At the r2SCAN level, GaHfSbO6 (P4_2nm, #102) shows a mean atomic volume of 11.4 A^3/atom.

According to r2SCAN, Sr2RhPtZn (Imm2) has a mean atomic volume of 22.9 A^3/atom.

At the PBEsol level, Ba2AlGa3O8 (barium aluminum gallium oxide) (P1, #1) shows a longitudinal wave velocity of the polycrystalline aggregate of 5.052 km s⁻¹, a polycrystalline transverse sound velocity of 2.622 km s⁻¹ and a Debye temperature derived from elastic moduli of 351.4 K.

According to r2SCAN+rVV10 with HSE06 band edges, Fm-3m Al(111) on Pna21 MgGeN2(100) (remark: this method failed a lab check: a barrier's change between two metals on one substrate) has a ΦBn of 1.56 eV and a ΦBp of 2.60 eV.

At the r2SCAN level, intermetallic ScHf (P-6m2, #187) shows a DOS(EF) of 1.12 per eV per atom.

At the r2SCAN+U level, Na2PbCuF6 (sodium lead copper fluoride) (P2_1/c, #14) shows an E_above_hull of 65 meV atom⁻¹, a mass density of 5.12 g cm⁻³ and a formation enthalpy with spin-orbit coupling of -2.448 eV/atom.

At the r2SCAN+SOC level, intermetallic TiCoNi2 (P4/mmm, #123) shows a net spin moment of 0.20 μ_B/atom.

According to r2SCAN+rVV10, C7H8IN (P212121) has a hole effective mass along the c axis of 2.0 m0, an effective hole mass parallel to b of 2.6 m0 and an effective hole mass parallel to a of 5.2 m0.

At the r2SCAN level, BeGeAsP (Cc, #9) (at 600 K) shows a phononic part of the thermal conductivity of 21 W m⁻¹ K⁻¹, a phonon thermal conductivity of the isotopically pure crystal of 22 W m⁻¹ K⁻¹, a lattice thermal conductivity at a grain size of 100 nm of 8.9 W m⁻¹ K⁻¹, a lattice heat diffusivity of 10 mm²/s, a constant-volume volumetric heat capacity ρc_v of 2.11 MJ/(m³ K) and a heat-capacity-weighted phonon–phonon linewidth in per cent of frequency of 0.82.

According to r2SCAN, intermetallic Rh4Zn2InSn (P4/mmm, #123) has a R(450 nm) of 47 %, a R(550 nm) of 54 %, a R(633 nm) of 52 % and a R(650 nm) of 52 %.

At the r2SCAN+rVV10 shifted to the HSE06 gap level, C2H3CuN4 (P2_1/c, #14) shows an E_onset (direct absorption, α = 1/μm) of 4.11 eV, a calculated absorption onset energy minus bandgap of 0.27 eV, an E_onset (direct absorption, α = 10/μm) of 4.61 eV, a direct absorption coefficient at 589 nm of 0.00 per μm and a theoretical maximum power conversion efficiency of a 0.5 μm thick solar cell from direct absorption of 0.0 %.

According to r2SCAN+rVV10, C10H18P2Pb (C2/c, #15) has an E_above_hull of 129 meV atom⁻¹, a cohesive energy (E_coh) of 4.23 eV/atom, a mass density of 2.25 g cm⁻³ and a formation enthalpy with spin-orbit coupling of -0.058 eV/atom.

At the r2SCAN+rVV10 level, the bcc vanadium(100)/cubic cadmium telluride (100) interface (remark: this method failed a lab check: work of separation) shows a W_sep of 1.99 J m-2.

At the r2SCAN level, rhombohedral double perovskite Ba2BiTaO6 shows a wavenumber of the lowest-lying optical phonon at the Brillouin zone centre (negative if imaginary) of 24.91 cm-1, a direction-averaged optical dielectric constant of 5.135, a n_avg (long-wavelength limit, mean over directions) of 2.266 and an extraordinary minus ordinary refractive index of -0.022.

At the r2SCAN+U shifted to the HSE06 gap level, MoP2O7 (C2/c, #15) shows an index of refraction at 15° to the a-axis for a wavelength of 589 nm of 1.89, an index of refraction along b at a wavelength of 589 nm of 1.93 and a principal index of refraction at λ = 589 nm with vibration direction 37° from c of 1.94.

At the PBEsol level, TaWTi2C4 (tantalum tungsten titanium carbide) (R3m, #160) shows an electronic density of states near the Fermi level (within about 0.2 eV) of 0.342 states/eV per atom, a shear modulus (VRH average) of 210.2 GPa, a Young's modulus (Voigt–Reuss–Hill average) of 515.4 GPa, an elastic stiffness constant C11 of 587.6 GPa, an elastic stiffness constant C12 of 158.3 GPa and an elastic stiffness constant C13 of 197.1 GPa.

According to PET-OMat-S (machine-learned potential), MnPd3 (Pm-3m) (on the lattice of MnNi3) (remark: without LO-TO splitting) has a highest Γ-point phonon frequency of 368 cm-1.

At the r2SCAN level, CdAlRhO4 (P4122) shows an E_above_hull of 0.0 meV atom⁻¹, a cohesive energy (E_coh) of 4.97 eV/atom and a mass density of 6.48 g cm⁻³.

According to PBEsol, Cs2PdS2 (cesium palladium sulfide) (Cmc2_1, #36) (-3.6% biaxial strain in the (100) plane) has a mean atomic volume of 27.3 A^3/atom.

At the HSE06 level, an Ag interstitial defect in amorphous O60Al40 (remark: this method missed its lab check; a learned potential made the glass; only 2 of 6 sites gave a value) shows a σ of the vertical level E − EV over sites, q = +1 → 0 of 0.04 eV.

According to r2SCAN, arsenopyrite-type RuSbS has a me* (DOS) of 2.0 m0, an effective density of states in the conduction band at 300 K of 7.2e+19 per cm³, an E_CB2 − E_CB1 of 0.20 eV, a hole effective mass mp* of 0.90 m0, a valence band DOS mass of 1.3 m0 and an effective density of states at the valence band edge at 300 K of 3.9e+19 per cm³.

At the HISS level, CaPdSb2O6 (R3, #146) (on the lattice of CaPdBi2O6) shows a calculated electronic band gap of 2.59 eV.

According to r2SCAN, a Li3B3Te2O12(110) slab (Ia-3d, #230) has a surface energy of 1.39 J m-2.

At the G0W0 from r2SCAN level, α-NbO2 (I4_1/a, #88) (on the r2SCAN structure) shows a calculated electronic band gap of 1.27 eV. Experimentally, NbO2 (I41/a) has a band gap of 0.88 eV.

According to r2SCAN with HSE06 band edges, V on Mg's site in SrMgSi (Pnma) has an unpaired-spin count for q = +1 of 2 and an unpaired-spin count for q = 0 of 3.

At the r2SCAN shifted to the HSE06 gap level, LaCuO3 (P4/mbm) shows a long-wavelength refractive index of 3.35, a high-frequency relative permittivity of 11.2, a n at 589 nm of 5.22, a long-wavelength birefringence of 0.162, a 589 nm birefringence of 0.542 and an E_onset (direct absorption, α = 1/μm) of 2.27 eV.

At the r2SCAN+U level, Ba2Ta3WO12 (barium tantalum tungsten oxide) (R-3m, #166) shows a bulk modulus B of 102 GPa.

At the r2SCAN + SOC level, hole carriers in AlNbO4 (aluminum niobium oxide) (Pbcn, #60) shows a maximum power factor divided by relaxation time at 300 K of 11 ×10¹⁰ W/(m K² s), a maximum power factor divided by relaxation time at 600 K of 27 ×10¹⁰ W/(m K² s) and a maximum power factor divided by relaxation time at 900 K of 37 ×10¹⁰ W/(m K² s).

According to LDA, Cl incorporated on the O sublattice in ScGeO (P4/nmm, #129) (1 in 8) has an electronic density of states near the Fermi level (within about 0.4 eV) of 0.217 states/eV per atom.

According to r2SCAN+U+rVV10, Rb3LiCu2Br8 (C2/m) has a calculated electronic band gap of 0.46 eV.

According to r2SCAN+rVV10, Ca2YbSb2 (P-3m1) has an average QTAIM charge of Ca of 1.37 e, an average QTAIM charge of Yb of 1.36 e and an average QTAIM charge of Sb of -2.05 e.

According to r2SCAN, AgAsSeO6 (P312) has an E_above_hull of 42 meV atom⁻¹, a cohesive energy (E_coh) of 3.58 eV/atom and a mass density of 5.50 g cm⁻³.